Pr2B5 in C2/c was studied in r2SCAN meta-GGA, where its plasma frequency ωp equals 1.98 eV, its root-mean-square Fermi velocity equals 2.78 ×10⁵ m/s, its ρ·λ equals 38.3 ×10⁻¹⁶ Ω m², its lowest plasma frequency ωp equals 1.69 eV, its maximum plasma frequency equals 2.39 eV and its ρ0λ along the best axis equals 27.5 ×10⁻¹⁶ Ω m². Within r2SCAN+rVV10, InBaSe2 in No. 14 is found to have a mean net atomic charge of Ba from Bader analysis of 1.45 e, a mean net atomic charge of In from Bader analysis of 0.80 e and a mean net atomic charge of Se from Bader analysis of -1.13 e. Within r2SCAN+rVV10, trigonal La2O3(0001) with a Nd2O2Se(0001) overlayer is found to have an ideal work of separation (W_sep) of 2.10 J m⁻², a shortest nearest-neighbor distance across the interface of 2.40 Å and an interface dipole of 0.409 eV. beta-barium metaphosphate was studied in r2SCAN meta-GGA, where its energy spacing of the two uppermost valence bands equals 0.00 eV. Within r2SCAN+U, orthorhombic gadolinium orthochromite (at 300 K) is found to have a cubic anharmonic force as a percentage of the harmonic force at classical thermal displacements of 14, a percentage share of four-phonon interactions in the scattering of heat-conducting phonons of 6 and a Wigner coherence term as a percentage of total κL of 4. Cu3Pd4Si in No. 139 was studied in r2SCAN meta-GGA, where its lightness in the CIE L*a*b* color space equals 81, its CIELAB red-green coordinate a* equals 1, its b* value equals 8 and its CIELAB chroma C* equals 8. ZnO(10-10) with a SrZn2P2(10-11) overlayer was studied in r2SCAN+rVV10, where its ideal work of separation (W_sep) equals 1.13 J m⁻², its shortest nearest-neighbor distance across the interface equals 2.00 Å and its interface dipole equals -0.743 eV. Li on Ga's site next to a vacancy of N in wurtzite GaN in P63mc was studied in HSE06 hybrid DFT, where its (−/+) level relative to the valence band maximum equals 1.29 eV and its (−/+) level's depth below the conduction band minimum equals 1.91 eV. Within r2SCAN meta-GGA, HgZn3S2Se2 in P3m1 is found to have a hole conductivity effective mass (directional harmonic mean) of 0.348 m_e. Within r2SCAN+rVV10, Fm-3m NaBr(100) on I-4 Cu2ZnGeTe4(001) is found to have an ideal work of separation (W_sep) of 0.338 J m⁻², a shortest nearest-neighbor distance across the interface of 2.68 Å and an interface dipole of -0.808 eV. Pt4Ti2HfSb4 in No. 121 was studied in r2SCAN shifted to the HSE06 gap, where its refractive index for 589 nm light polarised normal to the c axis equals 5.45 and its refractive index at 589 nm for light polarized along c equals 5.29. TiN(001) bonded to Al-terminated Ti2AlN(0001) was studied in r2SCAN+rVV10, where its separation work equals 1.54 J m⁻², its work of adhesion Wad (at most 2γ_metal) equals 1.54 J m⁻², its Young's contact angle equals 97.7 degrees and its interfacial spacing d equals 2.21 Å. Within r2SCAN with HSE06 band edges, F at the O position in Sr2PO3N in No. 62 (site 4c at 0.5 0.25 0.57) is found to have a (−/+) level relative to the valence band maximum of 3.15 eV and a (−/+) level's depth below the conduction band minimum of 2.10 eV. AgNiCo in No. 107 was studied in PET-OMat-S (machine-learned potential) (remark: without LO-TO splitting), where its maximum zone-center phonon frequency (no LO-TO splitting) equals 251 1/cm. MgSrTe2 in No. 166 was studied in r2SCAN meta-GGA, where its lowest optical phonon frequency at Γ (imaginary shown as negative) equals 80.85 1/cm, its average lattice thermal conductivity at 300 K equals 1.974 W m⁻¹ K⁻¹, its κL (⊥ c, 300 K) equals 1.684 W m⁻¹ K⁻¹, its phonon thermal conductivity along the c-axis at 300 K equals 2.553 W m⁻¹ K⁻¹ and its Tr(κL)/3 at 300 K with zero isotopic mass variance equals 1.995 W m⁻¹ K⁻¹. SnVMn2 in No. 225 was studied in r2SCAN meta-GGA, where its DOS(EF) equals 0.19 per eV per atom. YPd6Sb in P4/mmm was studied in PET-MAD-S 1.6 (machine-learned potential), where its modulus of rigidity (Hill average) equals 49.42 GPa, its Hill-averaged Young's modulus equals 131.1 GPa, its C11 equals 197.4 GPa, its C12 equals 74.34 GPa, its C13 equals 100.2 GPa and its C33 equals 189.3 GPa. Within HSE06 hybrid DFT, Pt on Hf's site in amorphous HfO2 (remark: this method failed its lab check; a learned potential made the glass) is found to have a std. dev. of the +1/0 charge transition level (above VBM, over sites) of 0.28 eV, a std. dev. of the 0/-1 charge transition level (above VBM, over sites) of 0.25 eV, a std. dev. of the -1/-2 charge transition level (above VBM, over sites) of 0.22 eV, a std. dev. of the -2/-3 charge transition level (above VBM, over sites) of 0.50 eV, a std. dev. of the -3/-4 charge transition level (above VBM, over sites) of 0.41 eV and a std. dev. of the 0/-2 charge transition level (above VBM, over sites) of 0.19 eV. Pd3NiTiZrHfAs4 in No. 6 was studied in r2SCAN meta-GGA, where its theoretical band-gap energy (incl. SOC) equals 0.00 eV. Within r2SCAN meta-GGA, BiCsO2 in No. 15 is found to have a centroid of the Cs-projected phonon DOS of 64 1/cm, a centroid of the Bi-projected phonon DOS of 105 1/cm and a centroid of the O-projected phonon DOS of 342 1/cm. SrPdZn in P63/mmc was studied in r2SCAN meta-GGA, where its volume-specific absorption cross-section σ_abs/V of a small sphere in H₂O (400–700 nm) equals 27 μm²/μm³ and its volume-specific absorption cross-section σ_abs/V of a small sphere in H₂O (700–1350 nm) equals 9.9 μm²/μm³. Ti3Te in No. 63 was studied in DFT-LDA, where its formation energy per atom equals -0.3 eV/atom. Cu4Nb5Zr3 in No. 123 was studied in r2SCAN meta-GGA (remark: the magnetic order is undecided), where its net magnetization equals 0.0 μ_B/atom. Within r2SCAN+rVV10, ZnCdEu2 in No. 123 is found to have an elongation of the equilibrium crystal habit of 1, an equilibrium morphology flatness of 1.01, a weighted surface energy of the Wulff shape of 0.916 J m⁻², a formation energy E_f of 5 nm NPs of -0.149 eV/atom and a sphericity Ψ of the equilibrium particle shape of 0.95.